Mg4FePt5Pd4 intermetallic (No. 12), dopants close together | HISS (remark: doubtful: it includes the strain energy of another functional's geometry) | pair interaction energy (negative = attractive): 0.355 eV
yttrium tantalum selenide YTa7Se4 (No. 12), dopants close together | PET-OMAD-S (machine-learned potential) (remark: doubtful: it includes the strain energy of another functional's geometry) | pair interaction energy (negative = attractive): -0.398 eV
W4Ir4MnCo7 intermetallic (No. 8), dopants close together | PBEsol (remark: doubtful: the reference from which the result counts may be unsound) | pair interaction energy (negative = attractive): -0.011 eV